| compound | symmetry | case | theory | remark | result |
|---|---|---|---|---|---|
| NiVSe2 | P21/c | - | r2SCAN+rVV10 | - | E above hull 97 meV per atom; energy of cohesion 4.45 eV atom⁻¹; ρ_calc 6.10 g/cm³ |
| VRh2Ir | Ama2 | - | r2SCAN meta-GGA | - | unscreened free-electron (Drude) plasma energy 4.92 eV; lowest unscreened intraband plasma energy over electric-field directions 4.81 eV; energy of the lowest-lying plasmon 10.53 eV; opaque-surface solar absorptance α_sol 32 %; light transmittance τv of a 10 nm layer 5 %; hyperbolic window width 0.00 eV |
| baddeleyite (zirconium dioxide) | - | complex of an aluminum atom occupying a zirconium lattice site and a tantalum atom occupying a zirconium lattice site (Al_Zr–Ta_Zr) | PBE0 | the host may rearrange around Al_Zr–Ta_Zr(+2) | ε(2+/+) − Ev 0.75 eV |
| ilmenite-type TiSnO3 | - | - | r2SCAN + SOC | - | Seebeck coefficient Sa of the undoped material at 900 K 501 uV/K; intrinsic c-axis thermopower at 900 K 402 uV/K |